Computed values

## TlGaTe2 (thallium gallium telluride) (space group I4/mcm, #140)
B3LYP results
formation energy: -0.48 eV per atom

## IrPdIn intermetallic (space group C2/m, #12)
PBEsol results
formation energy: -0.11 eV per atom

## Cd2C2O3SI4 (space group P1, #1)
r²SCAN results
formation energy: -0.83 eV per atom

## Na2ThP2 (sodium thorium phosphide) (space group P-3m1, #164)
PBEsol results
formation energy: -0.83 eV per atom

## Sc4C2SbTe (space group P-6m2, #187)
LDA results
remark: doubtful: it includes the strain energy of another functional's geometry
formation energy: -0.89 eV per atom

## La2CdSi2 (space group P4/mbm)
r²SCAN results
formation energy: -0.70 eV per atom

## Ag9Li intermetallic (space group P4/m, #83)
r²SCAN results
formation energy: -0.05 eV per atom

## A15 Nb3Te
r2SCAN+rVV10 results
formation energy: -0.24 eV per atom

## Lu2Ta5V3Fe20 intermetallic (space group I-4m2, #119)
r²SCAN results
formation energy: -0.04 eV per atom

## CsTiMoO4(AsO4) (space group P3, #143)
r²SCAN results
formation energy: -2.25 eV per atom

## Ca5CrN5 (calcium chromium nitride) (space group Pbcm, #57)
r²SCAN results
formation energy: -1.09 eV per atom

## In4GaAs5 (space group R3m)
PET-MAD-S 1.6 (machine-learned potential) results
formation energy: -0.38 eV per atom

## CaNiIrP2 (calcium nickel iridium phosphide) (space group I-4m2, #119)
r²SCAN results
formation energy: -0.85 eV per atom

## LiHo3Ge2O8F2 (space group C2/c)
r²SCAN results
formation energy: -3.18 eV per atom

## Ce4N2Se3 (space group C2/c, #15)
r²SCAN results
formation energy: -2.08 eV per atom

## Mo2Co3Al intermetallic (space group P4/mmm, #123)
r²SCAN results
formation energy: -0.07 eV per atom